formula & space group & case & theory & Seebeck coefficient without doping at 600 K, with scattering in proportion to the density of states [μV/K] \\
\hline
hR24-tungsten triboride & R-3m & temperature: 600, bands: hse06 & Boltzmann transport with scattering in proportion to the density of states (r2SCAN's bands fitted to HSE06's, with spin-orbit coupling) & 12 \\